{"formula": "W18TiO38", "sg": "C2/m, No. 12", "xc": "r²SCAN", "cell volume V (114 atoms) [Å³]": 1263}
{"formula": "HgMg3Se4", "sg": "P-43m, No. 215", "xc": "r2SCAN+rVV10", "volume of the conventional unit cell (8 atoms) [Å³]": 213.8}
{"formula": "Ca2Ag3Zn14", "sg": "R-3m", "xc": "r²SCAN", "conventional cell volume (hexagonal axes) [Å³]": 946.8, "number of atoms in the cell": 57, "volume per atom [Å³]": 16.61}
{"formula": "Cd4TeSeS2", "sg": "Cm, No. 8", "xc": "PBEsol", "unit-cell volume [Å³]": 445.7, "number of atoms in the cell": 16}
{"formula": "Ge2MoO5", "sg": "P2_1/c, No. 14", "xc": "r²SCAN", "unit cell volume (Z = 8) [Å³]": 1085}
{"formula": "Sn2GaAlZn4Ba2", "sg": "Amm2, No. 38", "xc": "GAM", "cell volume [Å³]": 507.4, "number of formula units Z": 2}
{"formula": "Ca2IrRhN2", "sg": "Pmmm", "xc": "r2SCAN+SOC", "cell volume (Z = 1) [Å³]": 97.47}
{"formula": "NaTeAsO5", "sg": "P-1, No. 2", "xc": "PBEsol", "unit cell volume (Z = 2) [Å³]": 233.8}
{"formula": "AlNaCs2F6", "sg": "Fm-3m, No. 225", "xc": "r2SCAN0", "unit-cell volume (Z = 4) [Å³]": 626.0, "volume per atom [Å³]": 15.65}
{"formula": "Ga3ScIn2N6", "sg": "Cm, No. 8", "xc": "MACE-MPA-0 (machine-learned potential)", "conventional cell volume (24 atoms) [Å³]": 325.4, "volume per atom [Å³]": 13.56}
{"formula": "CuMo2Ti3", "sg": "P4/mmm, No. 123", "xc": "r²SCAN", "unit cell volume [Å³]": 91.95, "number of formula units Z": 1}
{"formula": "Tl2CdTiTe4", "sg": "I-42m", "xc": "PET-MAD-S 1.6 (machine-learned potential)", "volume of the unit cell (Z = 2) [Å³]": 524.3}